DFT results

formula; symmetry; case; method; remark; result
CdAsP; I2₁2₁2₁; Si-on-P substitution, in the growth environment that most promotes this defect; r2SCAN with HSE06 band edges; -; formation energy with the Fermi level at midgap 1.56 eV
Y₂AtCl₂; C2/m; -; HSE06; -; "calculated minimum direct energy gap 1.28 eV; calculated band gap in the presence of spin-orbit coupling 1.09 eV; calculated direct band gap with SOC 1.26 eV"
LaYCN₂O₂; P3m1; -; r²SCAN; doubtful; effective mass of electrons 0.92 mₑ
Ti₃CuAl₂ intermetallic; P3m1; -; PET-OMat-S (machine-learned potential); -; min. optical phonon freq. at Γ (imag. as negative) 69.08 cm^-1
mercury zinc telluride Hg₃Zn₂Te₅; R3m; (112̄0) facet, 4.5 Å thick layer; r²SCAN; -; calculated band gap E_g 1.85 eV
Mn3Mo; Immm; -; PBEsol; -; "near-Fermi-level density of states (DOS, window half-width ≈ 0.2 eV) 1.313 states/eV per atom; average Fermi velocity 2.531 10⁵ m/s; spin polarization ratio near the Fermi energy 45.68 %; maximum local spin moment 1.540 μ_B"
lithium molybdenum oxide Li₄MoO₅; P1̄; -; r²SCAN; -; "C44 55.3 GPa; C55 64.9 GPa; C66 53.5 GPa; C14 -0.3 GPa; C15 9.4 GPa; C16 -1.6 GPa"
silver ruthenium oxide AgRuO₃; R3̄c; -; r²SCAN; -; "electron mass m* in the basal (ab) plane 5.7 mₑ; electron effective mass along [001] 2.5 mₑ"
barium zinc oxide Ba₂ZnO₃; C2/c; N-on-O substitution, 4e (0, 0.41, 0.25); r2SCAN with HSE06 band edges; -; PL band width W(300 K) for electron capture by the 0 state 0.50 eV
BiSc(BO3)2; R-3; N on O's site; r2SCAN with HSE06 band edges; -; "(2+/1+) double donor level above the valence band 0.62 eV; (2+/1+) double donor level below the conduction band 4.51 eV; (1+/0) donor level above the valence band 0.70 eV; (1+/0) donor level below the conduction band 4.43 eV; (0/1−) acceptor level above the valence band 1.58 eV; (0/1−) acceptor level below the conduction band 3.55 eV"
titanium niobium phosphide Ti₃NbP₅; Pmmn; -; r2SCAN+rVV10; -; "volumetric mass density 4.76 g/cm3; signed distance to the hull of all other phases (positive above) 97 meV/atom; cohesive energy E_c 5.42 eV per atom; Fermi-level density of states 0.41 per eV per atom"
strontium aluminum oxide Sr₃Al₄O₉; P1̄; holes; HSE06 + SOC; The holes are so heavy that they may hop rather than move in bands, which the calculation assumes; "thermopower S with 1e+18 carriers/cm³ at 600 K 806 μV/K; thermopower S with 1e+19 carriers/cm³ at 600 K 608 μV/K; thermopower S with 1e+20 carriers/cm³ at 600 K 410 μV/K; thermopower S with 1e+21 carriers/cm³ at 600 K 212 μV/K"